Simulation summary

monoclinic Pd2Ni2Ti2ZrAs4 (Pm) by r2SCAN + spin-orbit coupling (remark: The undoped crystal's own electrons and holes change the coefficient by 10 μV/K or more up to 10²⁰ per cm³ at 300 K, up to 10²¹ at 600 K and up to 10²¹ at 900 K, and the second set's often at heavier doping and lower temperature too. Those values, of which some even have their sign reversed, hang on the overlap, and on giving electrons and holes the same relaxation time. r2SCAN can close a real gap) => Seebeck coefficient S (undoped, DOS scattering, 300 K) 35 uV/K, Seebeck coefficient S (undoped, DOS scattering, 600 K) 40 uV/K, Seebeck coefficient S (undoped, DOS scattering, 900 K) 40 uV/K
tetragonal Al5AgTe8 (P-42m) by HSE06 + spin-orbit coupling => Seebeck coefficient S (undoped, DOS scattering, 900 K) -573 uV/K